First-principles data

CaSnO2S (P4mm) | r²SCAN | 298 K rms displacement ⟨u_c²⟩^(1/2) of sulfur atoms 0.075 Å | rms thermal displacement of S atoms normal to the c axis at 298 K 0.101 Å
hexagonal tantalum disilicide | r²SCAN | 298 K rms displacement ⟨u_c²⟩^(1/2) of tantalum atoms 0.047 Å | rms thermal displacement of Ta atoms normal to the c axis at 298 K 0.048 Å | 298 K rms displacement ⟨u_c²⟩^(1/2) of silicon atoms 0.059 Å | rms thermal displacement of Si atoms normal to the c axis at 298 K 0.065 Å
rhombohedral BaNi2V2O8 (barium nickel vanadate) (#148) | r2SCAN+U | 298 K rms displacement ⟨u_c²⟩^(1/2) of barium atoms 0.104 Å | rms thermal displacement of Ba atoms normal to the c axis at 298 K 0.100 Å | 298 K rms displacement ⟨u_c²⟩^(1/2) of nickel atoms 0.085 Å | rms thermal displacement of Ni atoms normal to the c axis at 298 K 0.068 Å | 298 K rms displacement ⟨u_c²⟩^(1/2) of vanadium atoms 0.074 Å | rms thermal displacement of V atoms normal to the c axis at 298 K 0.067 Å
PbZrS3 (Pnma) | r²SCAN | root-mean-square displacement of lead atoms along a at 298 K 0.151 Å | Pb rms displacement from equilibrium along b, ⟨u_b²⟩^(1/2), at 298 K 0.122 Å | 298 K rms displacement ⟨u_c²⟩^(1/2) of lead atoms 0.190 Å | root-mean-square displacement of zirconium atoms along a at 298 K 0.122 Å | Zr rms displacement from equilibrium along b, ⟨u_b²⟩^(1/2), at 298 K 0.090 Å | 298 K rms displacement ⟨u_c²⟩^(1/2) of zirconium atoms 0.113 Å
monoclinic Ca2HfTiO6 (#14) | r²SCAN | root-mean-square displacement of titanium atoms along a at 298 K 0.062 Å | Ti rms displacement from equilibrium along b, ⟨u_b²⟩^(1/2), at 298 K 0.061 Å | 298 K rms displacement ⟨u_c²⟩^(1/2) of titanium atoms 0.061 Å | root-mean-square displacement of oxygen atoms along a at 298 K 0.078 Å | O rms displacement from equilibrium along b, ⟨u_b²⟩^(1/2), at 298 K 0.079 Å | 298 K rms displacement ⟨u_c²⟩^(1/2) of oxygen atoms 0.080 Å
monoclinic LiSrBO3 (#14) | r²SCAN | root-mean-square displacement of lithium atoms along a at 298 K 0.111 Å | Li rms displacement from equilibrium along b, ⟨u_b²⟩^(1/2), at 298 K 0.103 Å | 298 K rms displacement ⟨u_c²⟩^(1/2) of lithium atoms 0.110 Å | root-mean-square displacement of strontium atoms along a at 298 K 0.093 Å | Sr rms displacement from equilibrium along b, ⟨u_b²⟩^(1/2), at 298 K 0.078 Å | 298 K rms displacement ⟨u_c²⟩^(1/2) of strontium atoms 0.091 Å
monoclinic BaSrLaBiO6 (#7) | r²SCAN | root-mean-square displacement of lanthanum atoms along a at 298 K 0.085 Å | La rms displacement from equilibrium along b, ⟨u_b²⟩^(1/2), at 298 K 0.080 Å | 298 K rms displacement ⟨u_c²⟩^(1/2) of lanthanum atoms 0.082 Å | root-mean-square displacement of bismuth atoms along a at 298 K 0.064 Å | Bi rms displacement from equilibrium along b, ⟨u_b²⟩^(1/2), at 298 K 0.062 Å | 298 K rms displacement ⟨u_c²⟩^(1/2) of bismuth atoms 0.063 Å
orthorhombic SrPdGa3 (#63) | r²SCAN | root-mean-square displacement of strontium atoms along a at 298 K 0.094 Å | Sr rms displacement from equilibrium along b, ⟨u_b²⟩^(1/2), at 298 K 0.090 Å | 298 K rms displacement ⟨u_c²⟩^(1/2) of strontium atoms 0.087 Å | root-mean-square displacement of palladium atoms along a at 298 K 0.088 Å | Pd rms displacement from equilibrium along b, ⟨u_b²⟩^(1/2), at 298 K 0.090 Å | 298 K rms displacement ⟨u_c²⟩^(1/2) of palladium atoms 0.099 Å
orthorhombic SmRhO3 (#62) | r²SCAN | root-mean-square displacement of samarium atoms along a at 298 K 0.061 Å | Sm rms displacement from equilibrium along b, ⟨u_b²⟩^(1/2), at 298 K 0.069 Å | 298 K rms displacement ⟨u_c²⟩^(1/2) of samarium atoms 0.069 Å | root-mean-square displacement of rhodium atoms along a at 298 K 0.052 Å | Rh rms displacement from equilibrium along b, ⟨u_b²⟩^(1/2), at 298 K 0.054 Å | 298 K rms displacement ⟨u_c²⟩^(1/2) of rhodium atoms 0.056 Å
wurtzite-stannite Cu2HgGeS4 (Pmn21) | r²SCAN | root-mean-square displacement of germanium atoms along a at 298 K 0.091 Å | Ge rms displacement from equilibrium along b, ⟨u_b²⟩^(1/2), at 298 K 0.090 Å | 298 K rms displacement ⟨u_c²⟩^(1/2) of germanium atoms 0.088 Å | root-mean-square displacement of sulfur atoms along a at 298 K 0.100 Å | S rms displacement from equilibrium along b, ⟨u_b²⟩^(1/2), at 298 K 0.101 Å | 298 K rms displacement ⟨u_c²⟩^(1/2) of sulfur atoms 0.096 Å
beta-copper(II) orthovanadate | r²SCAN | root-mean-square displacement of oxygen atoms along a at 298 K 0.087 Å | O rms displacement from equilibrium along b, ⟨u_b²⟩^(1/2), at 298 K 0.085 Å | 298 K rms displacement ⟨u_c²⟩^(1/2) of oxygen atoms 0.103 Å
tetragonal Ra2ScO3F (#107) | r²SCAN | 298 K rms displacement ⟨u_c²⟩^(1/2) of radium atoms 0.081 Å | rms thermal displacement of Ra atoms normal to the c axis at 298 K 0.086 Å | 298 K rms displacement ⟨u_c²⟩^(1/2) of scandium atoms 0.085 Å | rms thermal displacement of Sc atoms normal to the c axis at 298 K 0.068 Å | 298 K rms displacement ⟨u_c²⟩^(1/2) of oxygen atoms 0.103 Å | rms thermal displacement of O atoms normal to the c axis at 298 K 0.094 Å